DFT results

Formula & Symmetry & Method & Plasmonic quality factor −ε_1/ε_2 at 1064 nm & Reflectance at 1064 nm [%] & Visible light transmission (VLT) at 10 nm film thickness [%] & Reflectance difference between polarizations at 1064 nm [points] \\
\hline
In₄CdSb₄S & R3m, no. 160 & r2SCAN+rVV10 & 0.00 & 34 & 33 & 0 \\